Calculated properties

Compound	Space group	Method	Volume by the RPA [Å³ per atom]
HgSO4·H2O	Pna21	the RPA on the volume (on r²SCAN's orbitals)	10.50
lithium zirconium nitride Li₂ZrN₂	#164	the RPA on the volume (on r²SCAN's orbitals)	10.06